When trigonal Pb5Bi2S8 (P-3m1) is calculated with r2SCAN+rVV10, the unit cell volume is 392.6 Å³ and the number of atoms in the cell is 15.
We ran r2SCAN+rVV10 on CdZn3S4 (P-43m) and found that its volume of the conventional unit cell (8 atoms) is 165.4 Å³.
We ran DFT-PBEsol on trigonal Ga2NP (P3m1) and found that its volume of the conventional unit cell (4 atoms) is 62.09 Å³.
We ran r2SCAN+U+rVV10 on Cu23O12 (P222) and found that its cell volume V is 438.5 Å³ and its number of formula units Z is 1.
We ran vdW-DF2 on rhombohedral SrNiCl6 (R-3m) and found that its cell volume (hexagonal axes) is 607.5 Å³ and its number of formula units Z is 3.
When hexagonal hafnium(IV) selenide (P63/mmc) is calculated with r2SCAN+rVV10, the unit cell volume (Z = 2) is 151.8 Å³.
When LaZnGe (P63/mmc) is calculated with DFT-PBE, the unit cell volume (12 atoms) is 280.7 Å³.
We ran r2SCAN+U on orthorhombic NpZrO3 (Pmc21) and found that its unit-cell volume (20 atoms) is 268.8 Å³.